Simulation summary

chalcopyrite ZnSnAs$_2$, As 3d5/2 XPS peak
functional: HSE06
E$_B$ referred to the valence-band maximum (VBM): 40.11 eV

hexagonal GeSb4Te7 [P-3m1], Sb 3d5/2 core level
functional: HSE06
E$_B$ referred to the valence-band maximum (VBM): 526.17 eV

InAlN$_2$ [Pmc2$_1$, orthorhombic], In 3d5/2 XPS peak
functional: HSE06
E$_B$ referred to the valence-band maximum (VBM): 439.98 eV

Bi$_2$O$_2$Te [I4/mmm, tetragonal], O 1s XPS peak, reference: IrO2, in space group 136
functional: r2SCAN
E$_B$ referred to the valence-band maximum (VBM): 529.57 eV
chemical shift of the core level: -0.43 eV
initial-state contribution to the core-level shift: -0.71 eV
screening contribution to ΔE$_B$: 0.28 eV

hexagonal GdInO$_3$, In 3d5/2 XPS peak
functional: HSE06
E$_B$ referred to the valence-band maximum (VBM): 439.48 eV

MgTe [F-43m], Te 3d core level, reference: NiTe2, in space group 164
functional: r2SCAN
E$_B$ referred to the valence-band maximum (VBM): 571.49 eV
chemical shift of the core level: -1.13 eV
initial-state contribution to the core-level shift: -2.57 eV
screening contribution to ΔE$_B$: 1.44 eV

MgZnSi$_2$P$_4$ [I$\bar{4}$, tetragonal], Zn 2p3/2 XPS peak
functional: HSE06
E$_B$ referred to the valence-band maximum (VBM): 1018.11 eV

BaCu$_2$SnS$_4$ [P3$_1$21, trigonal], Cu 2p3/2 XPS peak
functional: HSE06
E$_B$ referred to the valence-band maximum (VBM): 929.48 eV

YSc$_3$O$_6$ [Ia$\bar{3}$, cubic], Y 3d5/2 XPS peak
functional: HSE06
E$_B$ referred to the valence-band maximum (VBM): 152.69 eV

Ga$_3$AlSb$_4$ [P$\bar{4}$3m, cubic], Al 2p3/2 XPS peak
functional: HSE06
E$_B$ referred to the valence-band maximum (VBM): 73.05 eV

K$_2$BaMnV$_2$O$_8$ [P$\bar{3}$m1, trigonal], Mn 2p3/2 XPS peak
functional: r2SCAN+U
E$_B$ referred to the valence-band maximum (VBM): 642.17 eV

Ba$_2$VO$_4$ [P2$_1$/c, monoclinic], Ba 3d5/2 XPS peak
functional: r2SCAN+U
E$_B$ referred to the valence-band maximum (VBM): 779.22 eV

BaCaSn [Pnma, orthorhombic], Sn 3d5/2 XPS peak
functional: HSE06
E$_B$ referred to the valence-band maximum (VBM): 480.93 eV

ZrVO$_4$ [P2/c, monoclinic], O 1s XPS peak
functional: r2SCAN+U
E$_B$ referred to the valence-band maximum (VBM): 529.15 eV

stannite Cu2HgGeS4 [I-42m], Hg 4f core level, reference: mercury, in space group 166
functional: r2SCAN
E$_B$ referred to the valence-band maximum (VBM): 100.16 eV
chemical shift of the core level: 0.26 eV
initial-state contribution to the core-level shift: -0.24 eV
screening contribution to ΔE$_B$: 0.50 eV

trigonal Mg$_3$Bi$_2$, Bi 4f XPS peak, reference: bismuth, in space group 166
functional: r2SCAN
E$_B$ referred to the valence-band maximum (VBM): 156.49 eV
chemical shift of the core level: -0.51 eV
initial-state contribution to the core-level shift: -0.68 eV
screening contribution to ΔE$_B$: 0.17 eV

BaTeS$_3$ [Pnma, orthorhombic], Ba 3d5/2 XPS peak
functional: HSE06
E$_B$ referred to the valence-band maximum (VBM): 775.23 eV

orthorhombic La$_2$TiO$_5$, Ti 2p XPS peak, reference: titanium, in space group 194
functional: r2SCAN
E$_B$ referred to the valence-band maximum (VBM): 455.01 eV
chemical shift of the core level: 1.21 eV
initial-state contribution to the core-level shift: -0.87 eV
screening contribution to ΔE$_B$: 2.08 eV

orthorhombic BeSiN$_2$, Si 2p3/2 XPS peak
functional: HSE06
E$_B$ referred to the valence-band maximum (VBM): 98.48 eV

Mg$_2$SnGeP$_4$ [I$\bar{4}$, tetragonal], Ge 3d XPS peak, reference: germanium, in space group 227
functional: r2SCAN
E$_B$ referred to the valence-band maximum (VBM): 29.39 eV
chemical shift of the core level: 0.03 eV
initial-state contribution to the core-level shift: -0.22 eV
screening contribution to ΔE$_B$: 0.25 eV

orthorhombic Ba2SiO4 [Pnma], O 1s core level, reference: IrO2, in space group 136
functional: r2SCAN
E$_B$ referred to the valence-band maximum (VBM): 528.07 eV
chemical shift of the core level: -1.93 eV
initial-state contribution to the core-level shift: -4.07 eV
screening contribution to ΔE$_B$: 2.14 eV

c-In$_2$O$_3$, In 3d XPS peak, reference: indium, in space group 139
functional: r2SCAN
E$_B$ referred to the valence-band maximum (VBM): 442.39 eV
chemical shift of the core level: -1.51 eV
initial-state contribution to the core-level shift: -3.19 eV
screening contribution to ΔE$_B$: 1.68 eV

pyrochlore Gd$_2$Sn$_2$O$_7$, O 1s XPS peak
functional: HSE06
E$_B$ referred to the valence-band maximum (VBM): 526.55 eV